DFT results

NiRh2O4 (I41/amd) by r2SCAN+U (remark: elastically unstable) -> density ρ 7.06 g/cm^3
La2CoN2 (I4/mmm), (110) surface by r²SCAN -> surface energy σ 0.9 J/m²
InAlPSb (R3m, No. 160), ε<sub>biax</sub> = -2.4% in the (0001) plane by PBEsol -> lowest ω<sub>opt</sub>(Γ) (< 0 if imaginary) 45.71 cm-1
MgScZr<sub>2</sub> (P4mm, No. 99), (110) surface plane, film thickness 8.9 Å by r²SCAN -> electronic density of states near the Fermi level (within about 0.2 eV) 1.397 states/eV per atom
La<sub>2</sub>CoCu<sub>3</sub>Ge<sub>4</sub> (P-4m2, No. 115) by r²SCAN -> ρλ product along the least favorable axis 27.0 ×10⁻¹⁶ Ω m²
P21/m MoTe2(001) on I41/amd ZrSiO4(100) by r2SCAN+rVV10 -> shortest film–substrate distance 3.08 Å, interface dipole potential step ΔV -0.01 eV
Cs<sub>4</sub>SrSn<sub>3</sub>Br<sub>12</sub> (Im-3m, No. 229) by r2SCAN+rVV10 -> formation energy -1.6 eV atom⁻¹
Mg<sub>2</sub>CdZnO<sub>4</sub> (I-42m, No. 121), Al substitutional on Zn (Al<sub>Zn</sub>) by HSE06 (remark: further charges may be stable) -> (0/+) charge transition level above the VBM 2.92 eV, donor ionization energy (0/+) 0.07 eV